{"compound": "Pd2AgCd3", "space_group": "P4/mmm", "method": "r2SCAN", "ε2 at 3 eV excluding the intraband (Drude) term": 8.0, "ε2 at 5 eV excluding the intraband (Drude) term": 4.2}